CuV5O12 (C2) by PBEsol+U (remark: signs depend on the cell's orientation) → piezoelectric strain coefficient d$_{34}$ -12.2 pC/N, piezoelectric strain coefficient d$_{36}$ 0.8 pC/N
SrAg$_2$SiSe$_2$S$_2$ (C2) by r²SCAN (remark: signs depend on the cell's orientation) → piezoelectric strain coefficient d$_{34}$ -16.5 pC/N, piezoelectric strain coefficient d$_{36}$ 14.2 pC/N
Ga$_4$SnSb$_2$Se (I$\bar{4}$2m) by r²SCAN+rVV10 and r²SCAN (remark: signs depend on the cell's orientation) → piezoelectric strain coefficient d$_{14}$ -9.3 pC/N, piezoelectric strain coefficient d$_{36}$ -7.7 pC/N
RhSbSe (P2$_1$3) by r²SCAN (remark: signs depend on the cell's orientation) → piezoelectric strain coefficient d$_{14}$ -2.3 pC/N
Lu$_{15}$YO$_{24}$ (C2) by r²SCAN (remark: signs depend on the cell's orientation) → piezoelectric strain coefficient d$_{14}$ 0.0 pC/N, piezoelectric strain coefficient d$_{16}$ 0.3 pC/N, piezoelectric strain coefficient d$_{21}$ 0.1 pC/N, piezoelectric strain coefficient d$_{22}$ 0.0 pC/N, piezoelectric strain coefficient d$_{23}$ 0.0 pC/N, piezoelectric strain coefficient d$_{25}$ 0.0 pC/N
Nd$_3$CuGeS$_7$ (P6$_3$) by r²SCAN (remark: signs depend on the cell's orientation) → piezoelectric strain coefficient d$_{14}$ -1.6 pC/N, piezoelectric strain coefficient d$_{15}$ -5.9 pC/N, piezoelectric strain coefficient d$_{31}$ -8.6 pC/N, piezoelectric strain coefficient d$_{33}$ 19.7 pC/N
ordered Mg$_{0.5}$Zn$_{0.5}$Te (R3m) by r²SCAN+rVV10 and r²SCAN (remark: signs depend on the cell's orientation) → piezoelectric strain coefficient d$_{15}$ -3.2 pC/N, piezoelectric strain coefficient d$_{22}$ 0.0 pC/N, piezoelectric strain coefficient d$_{31}$ -0.6 pC/N, piezoelectric strain coefficient d$_{33}$ 0.9 pC/N
InSe$_3$ (P1) by r²SCAN+rVV10 and r²SCAN (remark: signs depend on the cell's orientation) → piezoelectric strain coefficient d$_{11}$ 11.2 pC/N, piezoelectric strain coefficient d$_{12}$ 4.6 pC/N, piezoelectric strain coefficient d$_{13}$ -15.9 pC/N, piezoelectric strain coefficient d$_{14}$ -22.9 pC/N, piezoelectric strain coefficient d$_{15}$ -9.0 pC/N, piezoelectric strain coefficient d$_{16}$ 1.7 pC/N
ZnNiMnO$_4$ (P4$_1$22) by r²SCAN+U and HSE06 (remark: signs depend on the cell's orientation) → piezoelectric strain coefficient d$_{14}$ -0.1 pC/N
InGaTe$_3$ (Cc) by r²SCAN+rVV10 and r²SCAN (remark: signs depend on the cell's orientation) → piezoelectric strain coefficient d$_{11}$ -4.4 pC/N, piezoelectric strain coefficient d$_{12}$ 3.0 pC/N, piezoelectric strain coefficient d$_{13}$ 1.0 pC/N, piezoelectric strain coefficient d$_{15}$ -3.4 pC/N, piezoelectric strain coefficient d$_{24}$ 9.6 pC/N, piezoelectric strain coefficient d$_{26}$ 7.5 pC/N